DFT results

Crystal & Symmetry & Functional & Direct-transition absorption onset at α = 1 × 10⁴ cm⁻¹ [eV] & Calculated E$_{onset}$ − E$_g$ [eV] & Direct-transition absorption onset at α = 10 × 10⁴ cm⁻¹ [eV] & Absorption coefficient at 589 nm from direct transitions [per μm] & Ideal PCE at 0.5 μm absorber thickness (direct transitions only) [%] \\
\hline
BiBS3O12 & C2/c & r2SCAN shifted to the HSE06 gap & 6.18 & 0.01 & 6.31 & 0.00 & 0.0 \\